Calculated properties

AgSbS2 (space group P2/c) was studied in r2SCAN, where its silver electric field gradient (V<sub>zz</sub>) equals 2.96 ×10²¹ V/m², its EFG asymmetry parameter η at the Ag site equals 0.29, its antimony electric field gradient (V<sub>zz</sub>) equals -22.4 ×10²¹ V/m², its EFG asymmetry parameter η at the Sb site equals 0.63, its magnitude of e²qQ/h at the Sb site equals 294 MHz and its frequency of the uppermost Sb NQR line equals 82.6 MHz. Within r2SCAN, Li2TlLaO4 (space group I-42m) is found to have a lanthanum electric field gradient (V<sub>zz</sub>) of 6.07 ×10²¹ V/m², an EFG asymmetry parameter η at the La site of 0.00, a magnitude of e²qQ/h at the La site of 30.2 MHz, a frequency of the uppermost La NQR line of 6.48 MHz, an oxygen electric field gradient (V<sub>zz</sub>) of 8.13 ×10²¹ V/m² and an EFG asymmetry parameter η at the O site of 0.03. Ca1 Ni1 P2 Ru1 (space group I-4m2) was studied in r2SCAN, where its phosphorus electric field gradient (V<sub>zz</sub>) equals 4.85 ×10²¹ V/m² and its EFG asymmetry parameter η at the P site equals 0.43. Mg2 Pd3 Zr3 (space group P6<sub>3</sub>/mcm) was studied in r2SCAN, where its magnesium electric field gradient (V<sub>zz</sub>) equals 0.14 ×10²¹ V/m², its EFG asymmetry parameter η at the Mg site equals 0.00, its magnitude of e²qQ/h at the Mg site equals 0.680 MHz, its frequency of the uppermost Mg NQR line equals 0.204 MHz, its zirconium electric field gradient (V<sub>zz</sub>) equals -2.99 ×10²¹ V/m² and its EFG asymmetry parameter η at the Zr site equals 0.75. Within r2SCAN, Sc3MnRh4 (space group P4/mmm) is found to have a manganese electric field gradient (V<sub>zz</sub>) of 0.31 ×10²¹ V/m², an EFG asymmetry parameter η at the Mn site of 0.00, a magnitude of e²qQ/h at the Mn site of 2.46 MHz and a frequency of the uppermost Mn NQR line of 0.739 MHz. Within r2SCAN+rVV10, Cl6 Rb1 Ta1 (space group R-3m) is found to have a rubidium electric field gradient (V<sub>zz</sub>) of -0.64 ×10²¹ V/m², an EFG asymmetry parameter η at the Rb site of 0.00, a magnitude of e²qQ/h at the Rb site of 2.06 MHz, a frequency of the uppermost Rb NQR line of 1.03 MHz, a tantalum electric field gradient (V<sub>zz</sub>) of 0.69 ×10²¹ V/m² and an EFG asymmetry parameter η at the Ta site of 0.00. Within r2SCAN+rVV10, (C<sub>4</sub>H<sub>8</sub>O<sub>2</sub>S<sub>2</sub>)(C<sub>4</sub>H<sub>6</sub>O<sub>4</sub>) (space group P-1) is found to have a sulfur electric field gradient (V<sub>zz</sub>) of -19.6 ×10²¹ V/m², an EFG asymmetry parameter η at the S site of 0.39, a magnitude of e²qQ/h at the S site of 33.0 MHz and a frequency of the uppermost S NQR line of 16.9 MHz. Within r2SCAN, O8 Sr3 Ta2 (space group C2/c) is found to have a tantalum electric field gradient (V<sub>zz</sub>) of 17.7 ×10²¹ V/m², an EFG asymmetry parameter η at the Ta site of 0.95, a magnitude of e²qQ/h at the Ta site of 1354 MHz and a frequency of the uppermost Ta NQR line of 262 MHz. ordered MoTe<sub>0.5</sub>Se<sub>1.5</sub> (space group P3m1) was studied in r2SCAN+rVV10, where its tellurium electric field gradient (V<sub>zz</sub>) equals -20.5 ×10²¹ V/m² and its EFG asymmetry parameter η at the Te site equals 0.00. ordered AlSb<sub>0.125</sub>As<sub>0.875</sub> (space group F-43m) was studied in r2SCAN, where its antimony electric field gradient (V<sub>zz</sub>) equals 0.00 ×10²¹ V/m². Within r2SCAN+rVV10, Ba2ZnSbN (space group P21/m) is found to have a zinc electric field gradient (V<sub>zz</sub>) of 13.4 ×10²¹ V/m², an EFG asymmetry parameter η at the Zn site of 0.78, a magnitude of e²qQ/h at the Zn site of 39.5 MHz, a frequency of the uppermost Zn NQR line of 10.8 MHz, an antimony electric field gradient (V<sub>zz</sub>) of 8.40 ×10²¹ V/m² and an EFG asymmetry parameter η at the Sb site of 0.88. Within r2SCAN, Hf1 Se1 (space group P6<sub>3</sub>/mmc) is found to have a hafnium electric field gradient (V<sub>zz</sub>) of 2.91 ×10²¹ V/m², an EFG asymmetry parameter η at the Hf site of 0.00, a magnitude of e²qQ/h at the Hf site of 237 MHz, a frequency of the uppermost Hf NQR line of 50.8 MHz, a selenium electric field gradient (V<sub>zz</sub>) of 9.89 ×10²¹ V/m² and an EFG asymmetry parameter η at the Se site of 0.00. Within r2SCAN, Ge1 Hg1 La1 (space group C2/m) is found to have a lanthanum electric field gradient (V<sub>zz</sub>) of 3.62 ×10²¹ V/m², an EFG asymmetry parameter η at the La site of 0.47, a magnitude of e²qQ/h at the La site of 18.0 MHz, a frequency of the uppermost La NQR line of 3.78 MHz, a germanium electric field gradient (V<sub>zz</sub>) of -11.6 ×10²¹ V/m² and an EFG asymmetry parameter η at the Ge site of 0.16. Mo1 Pd1 Rb2 S4 (space group Fddd) was studied in r2SCAN+rVV10, where its rubidium electric field gradient (V<sub>zz</sub>) equals -3.49 ×10²¹ V/m², its EFG asymmetry parameter η at the Rb site equals 0.66, its magnitude of e²qQ/h at the Rb site equals 11.3 MHz, its frequency of the uppermost Rb NQR line equals 6.04 MHz, its molybdenum electric field gradient (V<sub>zz</sub>) equals -8.65 ×10²¹ V/m² and its EFG asymmetry parameter η at the Mo site equals 0.09. Within r2SCAN, Ag2 Ba6 Pd1 Pt1 (space group P2<sub>1</sub>/c) is found to have a palladium electric field gradient (V<sub>zz</sub>) of -1.41 ×10²¹ V/m², an EFG asymmetry parameter η at the Pd site of 0.72, a magnitude of e²qQ/h at the Pd site of 22.4 MHz, a frequency of the uppermost Pd NQR line of 6.22 MHz, a silver electric field gradient (V<sub>zz</sub>) of 2.70 ×10²¹ V/m² and an EFG asymmetry parameter η at the Ag site of 0.76. Within r2SCAN, Ni5Pt4Cu (space group C2/m) is found to have a copper electric field gradient (V<sub>zz</sub>) of -0.60 ×10²¹ V/m², an EFG asymmetry parameter η at the Cu site of 0.92, a magnitude of e²qQ/h at the Cu site of 3.17 MHz and a frequency of the uppermost Cu NQR line of 1.79 MHz.